First-principles data

Compound; Symmetry; Theory; Result
In1 N3 Sc1 Y1; #44; r2SCAN; "cell volume V (12 atoms) 155.0 Å³; volume per atom 12.92 Å³"
Cs1 Ga2 Rb1 S4; #5; PET-OMAD-S (machine-learned potential); "cell volume V 467.3 Å³; number of formula units Z 2; volume per atom 29.20 Å³"